Computed values

## LiBiO₂ in P2/c, monoclinic
DFT (r2SCAN) results
maximum eigenvalue of the hole effective-mass tensor: 4.01 m₀
VB1–VB2 splitting at the VBM: 0.13 eV
minimum energy separation to the next conduction band for states near the CBM: 0.01 eV
smallest separation ΔE_min to the next band for near-edge hole states: 0.00 eV

## Cd₂ZnTeO₆ in P2₁/c, monoclinic
r2SCAN+rVV10 results
maximum eigenvalue of the hole effective-mass tensor: 8.99 m₀
VB1–VB2 splitting at the VBM: 0.02 eV
minimum energy separation to the next conduction band for states near the CBM: 2.92 eV
smallest separation ΔE_min to the next band for near-edge hole states: 0.00 eV
splitting between the spin-up and spin-down conduction band minima: 0.00 eV
absolute VBM offset between spin channels: 0.00 eV

## ordered Hg₀.₅Cd₀.₅I₂ in Pban, orthorhombic
DFT (r2SCAN) results
maximum eigenvalue of the hole effective-mass tensor: 1.40 m₀
VB1–VB2 splitting at the VBM: 0.00 eV
minimum energy separation to the next conduction band for states near the CBM: 0.72 eV
smallest separation ΔE_min to the next band for near-edge hole states: 0.00 eV
splitting between the spin-up and spin-down conduction band minima: 0.00 eV
absolute VBM offset between spin channels: 0.00 eV

## LiYNiSn in F4̄3m, cubic
r2SCAN+rVV10 results
maximum eigenvalue of the hole effective-mass tensor: 0.34 m₀
VB1–VB2 splitting at the VBM: 0.79 eV
minimum energy separation to the next conduction band for states near the CBM: 1.92 eV
smallest separation ΔE_min to the next band for near-edge hole states: 0.27 eV
Nv*K* (electrons): 13.5

## AlAsSe₃ in Cmc2₁, orthorhombic
r2SCAN+rVV10 results
maximum eigenvalue of the hole effective-mass tensor: 3.28 m₀
VB1–VB2 splitting at the VBM: 0.78 eV
minimum energy separation to the next conduction band for states near the CBM: 0.04 eV
smallest separation ΔE_min to the next band for near-edge hole states: 0.45 eV
splitting between the spin-up and spin-down conduction band minima: 0.00 eV
absolute VBM offset between spin channels: 0.00 eV

## vanadium(III) oxybromide in Pmmn, orthorhombic
r2SCAN+rVV10 results
maximum eigenvalue of the hole effective-mass tensor: 33.38 m₀
VB1–VB2 splitting at the VBM: 0.24 eV
minimum energy separation to the next conduction band for states near the CBM: 0.03 eV
smallest separation ΔE_min to the next band for near-edge hole states: 0.00 eV

## BaMg₂Sb₂ in P3̄m1, trigonal
r2SCAN+rVV10 results
maximum eigenvalue of the hole effective-mass tensor: 0.66 m₀
VB1–VB2 splitting at the VBM: 0.00 eV
minimum energy separation to the next conduction band for states near the CBM: 1.44 eV
smallest separation ΔE_min to the next band for near-edge hole states: 0.00 eV
limited electron density-of-states effective mass: 1.27 m₀

## β-gallium(II) sulfide in P6₃/mmc, hexagonal
r2SCAN+rVV10 results
maximum eigenvalue of the hole effective-mass tensor: 2.49 m₀
VB1–VB2 splitting at the VBM: 1.39 eV
minimum energy separation to the next conduction band for states near the CBM: 0.23 eV
smallest separation ΔE_min to the next band for near-edge hole states: 1.01 eV
mean in-plane effective mass of electrons me*: 0.48 m₀